Computed values

[G0W0@HSE06] orthorhombic CsNaO (Cmcm), start: HSE06: minimum direct energy gap Eg from HSE06-based G₀W₀ = 3.53 eV, difference between the lowest direct and fundamental band gaps (E_dir − Eg) from G₀W₀ on top of HSE06 = 0.29 eV
[G0W0@HSE06] orthorhombic As2CdSi (Pna2_1), start: HSE06: minimum direct energy gap Eg from HSE06-based G₀W₀ = 1.88 eV, difference between the lowest direct and fundamental band gaps (E_dir − Eg) from G₀W₀ on top of HSE06 = 0.00 eV [measured: As2CdSi (chalcopyrite, I-42d): band gap = 1.55 eV (at Γ)]
[G0W0@HSE06] tetragonal AsBaFMg (P4/nmm), start: HSE06: minimum direct energy gap Eg from HSE06-based G₀W₀ = 3.02 eV, difference between the lowest direct and fundamental band gaps (E_dir − Eg) from G₀W₀ on top of HSE06 = 0.00 eV
[G0W0@HSE06] orthorhombic BrF3K2Pd (Amm2): minimum direct energy gap Eg from HSE06-based G₀W₀ = 4.75 eV, difference between the lowest direct and fundamental band gaps (E_dir − Eg) from G₀W₀ on top of HSE06 = 0.01 eV